{"compound": "ScRu₆P₄", "space_group": "P6̄m2", "method": "r2SCAN", "superconducting gap [meV]": 0.12, "gap spread [%]": 43, "London penetration depth [nm]": 77, "coherence length [nm]": 410, "Sommerfeld coefficient with phonon enhancement [mJ/(K² mol of formula units)]": 15, "states of both spins at Fermi level [per eV per atom]": 0.41}